DFT results

hexagonal TiAs2 (titanium diarsenide) (space group No. 181) was studied in PET-OMat-S (machine-learned potential), where its conventional cell volume (Z = 3) equals 149.9 Å³.

Within r2SCAN meta-GGA, tetragonal ThB4 (thorium tetraboride) (space group No. 127) is found to have a conventional cell volume (Z = 4) of 217.2 Å³ and a volume per atom of 10.86 Å³.

Within r2SCAN+rVV10, Li2Sr3Mg2Bi4 (space group P-3m1) is found to have a conventional cell volume (11 atoms) of 333.0 Å³.

Within r2SCAN+rVV10, Tl3Bi3ZrTe8 (space group R-3m) is found to have a conventional cell volume (hexagonal axes) of 1611 Å³ and a number of formula units Z of 3.